{"compound": "RhAuZn6", "space_group": "Fmmm", "method": "r²SCAN", "ρλ figure of merit along the worst transport axis [×10⁻¹⁶ Ω m²]": 14.0}
{"compound": "magnesium platinum telluride (MgPtTe2)", "space_group": "Immm", "method": "r2SCAN+rVV10", "absorption cross section per particle volume (C_abs/V) for a small sphere immersed in water, 400 to 700 nm [μm²/μm³]": 10, "absorption cross section per particle volume (C_abs/V) for a small sphere immersed in water, 700 to 1350 nm [μm²/μm³]": 0.64}
{"compound": "strontium scandium oxide (Sr3Sc2O6)", "space_group": "I4/mmm", "system": "Va_O defect, 8g site at (0, 0.5, 0.08)", "method": "r2SCAN with HSE06 band edges", "remark": "further charges may be stable", "0–0 transition energy for hole capture starting from charge state +1 [eV]": 2.88, "reorganization energy for hole capture by the q = +1 defect [eV]": 1.16, "average vibrational quantum for hole capture by a center of charge +1 [meV]": 53, "S (Huang–Rhys, lower bound) for h⁺ capture at q = +1": 21.8, "ΔEb (classical, nonradiative hole capture, q = +1) [eV]": 0.63, "PL peak position for radiative hole capture by the +1 charge state [eV]": 1.72}
{"compound": "2H-SnS2", "space_group": "P-3m1", "system": "Ga on Sn's site", "method": "HSE", "remark": "further charges may be stable", "(−/+) transition level above the valence band [eV]": 0.67, "(−/+) transition level below the conduction band [eV]": 1.65}